First-principles data

| Formula | Symmetry | Theory | Result |
|---|---|---|---|
| Ir₃Cu | #65 | SevenNet-l3i5 (machine-learned potential) | volume of the conventional unit cell 112.0 Å³; number of atoms in the cell 8; volume per atom 14.00 Å³ |
| AlNiMoNb | #216 | DFT-LDA | unit cell volume (Z = 4) 226.5 Å³ |
| SnCu₂O₄ | #12 | DFT (PBEsol) | unit cell volume (14 atoms) 165.1 Å³; volume per atom 11.80 Å³ |
| NaAuCl4 | P21/c | DFT (PBEsol) | volume of the conventional unit cell (Z = 4) 607.8 Å³ |
| AlAg₃O₃ | #155 | SevenNet-0 (machine-learned potential) | unit cell volume (hexagonal axes) 319.7 Å³; number of formula units Z 3 |
| Ti₄SiSn | #12 | r²SCAN+SOC | unit-cell volume (12 atoms) 201.5 Å³ |
| CSe2 | R-3c | r²SCAN+D3(BJ) | unit cell volume (hexagonal axes, 72 atoms) 2122 Å³ |
| hexagonal MgCsCl₃ | - | PET-OMat-S (machine-learned potential) | conventional cell volume (10 atoms) 301.5 Å³ |